DFT results

r2SCAN+U predicts that Ba$_3$Nb$_2$MoO$_9$ in No. 164 has a states at the Fermi level per eV per atom of its element (Ba 5d) of 0.033, a states at the Fermi level per eV per atom of its element (Nb 4d) of 0.79, a states at the Fermi level per eV per atom of its element (Mo 4d) of 0.17 and a states at the Fermi level per eV per atom of its element (O 2p) of 0.037.

r2SCAN meta-GGA predicts that BaCa$_5$ in No. 8 has a states at the Fermi level per eV per atom of its element (Ba 5d) of 0.69 and a states at the Fermi level per eV per atom of its element (Ca 3d) of 0.30.

r2SCAN meta-GGA gives Pd$_{12}$GaBi$_3$ in No. 123 a states at the Fermi level per eV per atom of its element (Pd 4d) of 0.35, a states at the Fermi level per eV per atom of its element (Ga 4s) of 0.049, a states at the Fermi level per eV per atom of its element (Ga 4p) of 0.17, a states at the Fermi level per eV per atom of its element (Bi 6s) of 0.044 and a states at the Fermi level per eV per atom of its element (Bi 6p) of 0.71.

r2SCAN+rVV10 predicts that Ba4AlBi4 in P42/nmc has a states at the Fermi level per eV per atom of its element (Ba 5d) of 0.23, a states at the Fermi level per eV per atom of its element (Al 3p) of 0.011, a states at the Fermi level per eV per atom of its element (Bi 6s) of 0.005 and a states at the Fermi level per eV per atom of its element (Bi 6p) of 1.06.

r2SCAN meta-GGA predicts that Ba2PtIn7 in P-4m2 has a states at the Fermi level per eV per atom of its element (Ba 5d) of 0.46, a states at the Fermi level per eV per atom of its element (Pt 5d) of 0.32, a states at the Fermi level per eV per atom of its element (In 5s) of 0.067 and a states at the Fermi level per eV per atom of its element (In 5p) of 0.34.

r2SCAN meta-GGA gives D023 TiAl$_3$ in No. 139 a states at the Fermi level per eV per atom of its element (Ti 3d) of 0.86 and a states at the Fermi level per eV per atom of its element (Al 3p) of 0.098.

r2SCAN meta-GGA gives NbMnRuIr in No. 216 a states at the Fermi level per eV per atom of its element (Nb 4d) of 0.18, a states at the Fermi level per eV per atom of its element (Mn 3d) of 0.096, a states at the Fermi level per eV per atom of its element (Ru 4d) of 0.11 and a states at the Fermi level per eV per atom of its element (Ir 5d) of 0.078.

r2SCAN meta-GGA gives La$_3$Ru$_2$Sn$_2$ in No. 71 a states at the Fermi level per eV per atom of its element (La 5d) of 0.54, a states at the Fermi level per eV per atom of its element (La 4f) of 0.10, a states at the Fermi level per eV per atom of its element (Ru 4d) of 0.78, a states at the Fermi level per eV per atom of its element (Sn 5s) of 0.012 and a states at the Fermi level per eV per atom of its element (Sn 5p) of 0.46.